Simulation summary

[r2SCAN] Sc3SiSe2 (110) in #15, a half-occupied layer of Sc termination above Se: surface energy σ = 1.09 J m-2
[r²SCAN+rVV10] C6H14O2S2 in #2: magnitude of the S quadrupole coupling constant = 31.1 MHz, position of the highest-frequency peak in the sulfur NQR spectrum = 15.8 MHz
[r²SCAN+U shifted to the HSE06 gap] LiVMoF6 in #163: direct absorption edge (α = 1 μm⁻¹) = 3.74 eV, calculated excess of the optical onset over the energy gap = 0.58 eV, direct absorption edge (α = 10 μm⁻¹) = 3.83 eV, direct-transition absorption coefficient α(589 nm) = 0.00 per μm, ideal solar cell efficiency for a 0.5 μm thick absorber with direct absorption only = 0.4 %
[r2SCAN] Ti6FeRh in #139: plasma frequency = 3.69 eV, vF,rms = 2.61 ×10⁵ m/s, product of resistivity and mean free path = 10.2 ×10⁻¹⁶ Ω m², lowest Drude plasma frequency = 2.84 eV, maximum Drude plasma frequency = 4.05 eV, electrical resistivity times electron mean free path (ρ·λ) for transport along the best axis = 8.59 ×10⁻¹⁶ Ω m²
[HSE06] Co10Ge3O16 in #166: max. abs. magnetic moment per Co atom (within atomic spheres) = 2.64 Bohr magnetons, max. abs. magnetic moment per O atom (within atomic spheres) = 0.10 Bohr magnetons
[r2SCAN] BeCdSn2As4 in I-42m: total magnetic moment per atom = 0.00 μ_B/atom
[r2SCAN] SrYSb (100) in #139, 9.5 Å film: WF = 3.04 eV
[r²SCAN+rVV10] KZnGaBr4 in #11: formation energy relative to the convex hull = 69 meV atom⁻¹, E_coh = 2.79 eV per atom, D_calc = 3.86 g/cm3
[HSE06] BaAu2BiAs in #11: calculated electronic band gap = 0.00 eV
[r²SCAN with HSE06 band edges] tetragonal potassium borohydride, silicon replacing boron: full width at half maximum of the emission band at 300 K for hole capture at charge 0 = 1.18 eV
[r2SCAN] CaAg4In4 in #87: maximum ρλ over the transport axes = 21.2 ×10⁻¹⁶ Ω m²
[r2SCAN] MgPt3O6 in #65: one-dimensional r.m.s. amplitude of vibration of magnesium atoms at 0 K = 0.057 Å, one-dimensional r.m.s. amplitude of vibration of platinum atoms at 0 K = 0.024 Å, one-dimensional r.m.s. amplitude of vibration of oxygen atoms at 0 K = 0.048 Å
[r²SCAN+D4] MgCdZnO3 in #164, -2% uniaxial strain along [0001]: low-frequency dielectric constant = 16.2
[r2SCAN] TiP4O12 in #60: formation energy relative to the convex hull = 18 meV atom⁻¹, E_coh = 5.51 eV per atom, D_calc = 2.56 g/cm3
[PBEsol] Al2BP3 in #156, at 6 GPa: calculated Eg^dir = 1.353 eV
[HSE06] SrTa4O11 in #182, strontium 3d5/2 core state: EB measured from E_VBM = 128.70 eV
[HISS] Mn2PtAl3 in #47, spins parallel: total magnetic moment per atom = 1.28 μ_B/atom
[mTASK] double perovskite Sr2ScNbO6 in #14, chlorine replacing oxygen (site 2 of 3), 1 in 24 (remark: doubtful: the moment doesn't fit the electron count, so bands are partly filled on this k-mesh): total spin moment per cell = 0.778 Bohr magnetons, maximum local spin moment = 0.201 Bohr magnetons
[r²SCAN+rVV10] a-B0.6N0.4:H (35 at.% H, 1.960 g/cm3) (remark: a learned potential made the glass): average Z*(B) = 1.25 e, average Z*(H) = -0.02 e, average Z*(N) = -1.85 e
[r2SCAN] La3RhAl3Ge2 in #189: real part of the dielectric constant at a wavelength of 633 nm = 11, imaginary permittivity ε″ at 633 nm = 24
[r2SCAN] CdThF6 in #225: orientationally averaged electronic relative permittivity εr,∞ = 1.971, isotropically averaged refractive index n(λ → ∞) = 1.404, optical birefringence (extraordinary minus ordinary) = 0.000
[r²SCAN+rVV10] HfSeS in #156 (remark: without LO-TO splitting): highest Γ-point phonon frequency = 306 1/cm
[PET-OMat-S (machine-learned potential)] Na2MoF6 in #162: elastic modulus C44 = 28.89 GPa, νH = 0.284, polycrystalline P-wave velocity = 4.669 km s⁻¹, transverse sound velocity vt of the polycrystalline aggregate = 2.562 km s⁻¹, Debye temperature from elastic wave velocities = 351.0 K
[r2SCAN] Ca2Pt2Ge in #43: energy width ΔE of the hyperbolic window = 0.00 eV, mean imaginary dielectric constant ε₂ due to interband transitions at wavelengths of 800 to 2500 nm = 34
[HSE06 + SOC] TlClO4 in Pnma, electrons: thermopower S with 1e+18 carriers/cm³ at 600 K = -657 uV/K, thermopower S with 1e+19 carriers/cm³ at 600 K = -459 uV/K, thermopower S with 1e+20 carriers/cm³ at 600 K = -268 uV/K, thermopower S with 1e+21 carriers/cm³ at 600 K = -106 uV/K
[r2SCAN] La10GaSi5 in #5: DOS(EF) = 0.78 per eV per atom
[an optimally tuned hybrid (PBE-based)] Ca2YMoO5N in #36: tuned percentage of short-range HF exchange = 27.1 %, WF spread Ω for the orbital used to tune the hybrid = 1.19 Å²
[r2SCAN] HgSnGeO5 in #15: me* along b = 0.24 m_e, electron effective mass along a direction 10° from [101] = 0.29 m_e, electron effective mass along a direction 7° from [10−1] = 0.35 m_e
[r²SCAN+rVV10] C10H13NO5 in #2: electron effective mass along a direction 14° from [1−10] = 4.3 m_e, effective mass of electrons in the [110] direction = 7.9 m_e
[HSE06] In3AsP2 (101) in #9, In3AsP2 termination above In3AsP2, from the bulk band edges: surface electron affinity = 4.37 eV
[r²SCAN with HSE06 band edges] MgGe2O5 in #2, germanium-site vacancy, site 2i at 0.31 0.68 0.76, in the growth that favours it most (remark: further charges may be stable): formation energy at the VBM for charge state +2 = 2.63 eV, formation energy at the VBM for charge state +1 = 4.17 eV, formation energy at the VBM for charge state 0 = 5.84 eV, formation energy at the VBM for charge state -1 = 8.59 eV, formation energy at the VBM for charge state -2 = 10.91 eV, formation energy at the VBM for charge state -3 = 13.26 eV
[r2SCAN] ScAgGa6 in #65: Sc 3d partial density of states at the Fermi level per eV per Sc atom = 0.69, Ag 4d partial density of states at the Fermi level per eV per Ag atom = 0.060, Ga 4s partial density of states at the Fermi level per eV per Ga atom = 0.098, Ga 4p partial density of states at the Fermi level per eV per Ga atom = 0.26